Calculated properties

formula  space group  method  remark  B/G  longitudinal acoustic velocity [km/s]  speed of sound (transverse waves) [km/s]  average sound velocity [km/s]  characteristic Debye temperature Θ [K]  minimal lattice thermal conductivity (k_min) [W/mK]
SnHfSr2O6  P21/c, No. 14  r2SCAN meta-GGA  -  1.82  6.41  3.61  4.02  503  1.3
AgPdCrO4  Imma  r2SCAN+U  -  4.17  5.73  2.44  2.76  360  1.1
MnGeS4  C2/m, No. 12  r2SCAN+rVV10  -  1.51  4.51  2.67  2.96  329  0.77
BaSrGa4  Immm  r2SCAN meta-GGA  metallic, and in good metals electrons carry most of the heat  1.35  4.16  2.54  2.81  277  0.57